Compound; Symmetry; Case; Theory; Remark; Result
tetragonal Ga₃CuAs₂Te₂; P4̄m2; Alᵢ center; a hydrogen-like model (on r2SCAN+rVV10's band mass); a hydrogen-like estimate; donor ionisation energy (EC − ED) 0.01 eV
monoclinic SnCoBi₂O₆; P2₁/c; -; HSE06+D3; -; calculated band-gap energy 3.71 eV
monoclinic RhCrTe₄; P2/m; -; r2SCAN+rVV10; -; "N_3d(EF) of Cr in states/(eV·Cr atom) 0.28; N_4d(EF) of Rh in states/(eV·Rh atom) 0.47; N_5s(EF) of Te in states/(eV·Te atom) 0.013; N_5p(EF) of Te in states/(eV·Te atom) 0.52"
tetragonal AgSc₈; I4/mmm; -; r²SCAN; -; "⟨V_Bader⟩(Sc) 21.2 Å^3; ⟨V_Bader⟩(Ag) 35.9 Å^3"
trigonal WTaSe₃Te; P3m1; shear strain of +4.5% between the [0001] and [11̄00] directions; HISS; -; DOS within ~0.2 eV of EF 0.376 states/eV per atom
triclinic Nb₄AgRbP₂S₂₀; P1; -; HSEsol; -; ΔEf -0.79 eV/atom
rhombohedral BiSiSe₃; R3̄; temperature: 600, bands: hse06, carriers: electrons, doping: 19; AMSET without the carriers' screening of phonons (r2SCAN's bands fitted to HSE06's, with spin-orbit coupling); -; "n-type Seebeck coefficient S (10¹⁹ cm⁻³, 600 K, AMSET) -219 μV K⁻¹; AMSET power factor at 600 K and optimal electron doping 3.2 μW/(cm K²); peak n-type thermoelectric power factor S²σ at 600 K along the most favorable axis, from AMSET 4.6 μW/(cm K²); thermoelectric power factor (PF) anisotropy ratio, best/worst axis, with electron doping optimised for the best axis (AMSET, T = 600 K) 11.5; peak n-type ZT at 600 K with an assumed lattice thermal conductivity 0.17"
CaZnO2; P3121; Ag substituting for Zn, 1 in 9; SOGGA11; doubtful: it includes the strain energy of another functional's geometry; substitution energy 3.39 eV
MgTi2O4; Fd-3m; -; GGA-PBEsol; doubtful; ΔEf -2.89 eV/atom
SrScBi; I4/mmm; -; r2SCAN+rVV10; -; "electric field gradient Vzz at Sr -1.44 ×10²¹ V/m²; quadrupole asymmetry parameter for strontium 0.00; size of the Sr NMR quadrupolar coupling CQ 10.6 MHz; highest ν_NQR(Sr) 1.77 MHz; electric field gradient Vzz at Sc -3.43 ×10²¹ V/m²; quadrupole asymmetry parameter for scandium 0.81"
monoclinic TiLa₄O₄Se₄; C2/m; -; r2SCAN shifted to the HSE06 gap; -; "calculated absorption edge offset above Eg 0.07 eV; threshold energy for direct absorption of 10 per micrometer 2.14 eV; limiting efficiency of a 0.5-micrometre-thick solar cell based on the direct absorption spectrum 29.1 %"
Fm-3m HfN(100) on P212121 Ag2SiO3(001); -; -; r2SCAN+rVV10; -; "shortest interatomic distance across the interface 1.96 angstrom; interfacial dipole energy -1.88 eV"
TlF3·H2O; Cm; (20-1) surface; r2SCAN+rVV10; -; surface energy 0.43 J/m^2
chalcopyrite BeSiAs₂; -; Al_Be center; r2SCAN with HSE06 band edges; -; "(+1/0) CTL above the VBM 1.62 eV; (+1/0) CTL below the CBM 0.04 eV"
MoF4; Fmmm; -; HSE; -; calculated band-gap energy 2.02 eV
monoclinic FeHgCl₂; C2/m; -; r2SCAN+U+rVV10; -; "hull distance 60 meV per atom; theoretical density 5.54 g cm⁻³; ΔHf (incl. SOC) -0.833 eV/atom"
Cu7Ge; P21/m; (010) surface; r²SCAN; -; surface energy 1.30 J/m^2
tetragonal PdNd₂BaO₅; P4/mbm; -; r²SCAN; 4f levels left out; "hull distance 0.0 meV per atom; theoretical density 7.51 g cm⁻³"
hexagonal W₆HgO₁₈; P6; -; HSE; -; net magnetic moment μ 0.00 μB/atom
orthorhombic AlNb₂HfC₄; Pmmm; -; PET-OMAD-S (machine-learned potential); without LO-TO splitting; maximum zone-center phonon frequency (no LO-TO splitting) 697 cm-1
tetragonal SrNa₂AsF; P4/mmm; -; PET-MAD-S 1.6 (machine-learned potential); -; lowest zone-center optical phonon frequency (negative if imaginary) 62.25 cm-1
MgRh2Pt; Imma; -; r²SCAN; -; "⟨V_Bader⟩(Mg) 5.0 Å^3; ⟨V_Bader⟩(Rh) 16.4 Å^3; ⟨V_Bader⟩(Pt) 20.1 Å^3"
amorphous Hf53Lu47 oxide; -; -; r2SCAN+rVV10; a learned potential made the glass; mass per unit volume 9.34 g cm⁻³
trigonal Pd₈Rh₉Mn₄Mg₁₂Sr₂; P3̄m1; -; r2SCAN+rVV10; -; "theoretical density 6.97 g cm⁻³; energy relative to the most stable decomposition products 25 meV per atom; cohesive energy per atom 4.19 eV/atom; density of states at the Fermi energy 0.31 per eV per atom"